Simulation summary

Compound & Space group & Theory & E_onset (direct absorption, α = 1/μm) [eV] & Calculated excess of the optical onset over the energy gap [eV] & E_onset (direct absorption, α = 10/μm) [eV] & 589 nm absorption coefficient due to k-conserving transitions [per μm] & Ideal solar cell efficiency for a 0.5 μm thick absorber with direct absorption only [%] \\
\hline
In₃SCl₇ & No. 156 & r2SCAN+rVV10 shifted to the HSE06 gap & 4.13 & 0.17 & 4.70 & 0.00 & 0.0 \\
Cs₃Cu₅O₄ & No. 14 & r2SCAN shifted to the HSE06 gap & 3.32 & 0.22 & 3.63 & 0.00 & 2.1 \\
FePO4 & P21/c & r2SCAN+U shifted to the HSE06 gap & 4.44 & 0.01 & 4.51 & 0.00 & 0.0 \\
iron(II) fluoride & No. 60 & r2SCAN+U shifted to the HSE06 gap & 4.26 & 0.75 & 6.12 & 0.00 & 0.0 \\
FrSr(BH4)3 & P21212 & r2SCAN shifted to the HSE06 gap & 7.25 & 0.22 & 7.55 & 0.00 & 0.0 \\
tungsten trioxide & No. 19 & r2SCAN shifted to the HSE06 gap & 3.67 & 0.56 & 4.11 & 0.00 & 0.9 \\
HgMnBr4 & R-3m & r2SCAN+U+rVV10 shifted to the HSE06 gap & 3.42 & 0.34 & 4.02 & 0.00 & 1.7 \\
phosphorus tetroxide & No. 15 & r2SCAN+rVV10 shifted to the HSE06 gap & 5.65 & 0.02 & 6.39 & 0.00 & 0.0 \\
FeAl2(PO4)3 & P1 & r2SCAN+U shifted to the HSE06 gap & 4.63 & 0.00 & 4.79 & 0.00 & 0.0 \\
ordered Zr₀.₅Ti₀.₅O₂ & No. 14 & r2SCAN shifted to the HSE06 gap & 4.21 & 0.50 & 4.55 & 0.00 & 0.0 \\
Sr₅(BO₃)₃Br & No. 20 & r2SCAN shifted to the HSE06 gap & 6.54 & 0.91 & 7.37 & 0.00 & 0.0 \\
Rb₂AgSnBr₅ & No. 36 & r2SCAN+rVV10 shifted to the HSE06 gap & 3.33 & 0.28 & 3.86 & 0.00 & 2.1 \\
MgP₄O₆Cl₁₀ & No. 2 & r2SCAN+rVV10 shifted to the HSE06 gap & 5.84 & 0.35 & 7.21 & 0.00 & 0.0 \\
CsBaNbO₄ & No. 11 & r2SCAN+rVV10 shifted to the HSE06 gap & 6.20 & 0.27 & 6.68 & 0.00 & 0.0 \\
magnesium metagermanate & No. 11 & r2SCAN+rVV10 shifted to the HSE06 gap & 5.30 & 0.22 & 5.94 & 0.00 & 0.0 \\
Sr2(CN2)ICl & Cm & r2SCAN shifted to the HSE06 gap & 5.63 & 0.38 & 5.85 & 0.00 & 0.0 \\